| crystal | space group | case | theory | remark | result |
|---|---|---|---|---|---|
| Sc5In2Te2 | Cmce | (110) surface, ending in half a plane of Sc over Sc and In | r2SCAN | - | outer atoms move out from slab middle (Sc) -0.19 Å |
| monoclinic Bi3SbO4F4 | Cm | - | rVV10 | - | volume 15 Å³ per atom |
| tetragonal NbHfO4 | P-42_1m | - | PBEsol | - | density of states within about 0.4 eV of the Fermi level 0.542 states/eV per atom |
| tetragonal Ir2RuO7 | P4_2/mnm | - | r2SCAN+rVV10 | the magnetic order is undecided | net magnetic moment 0.1 μB per atom |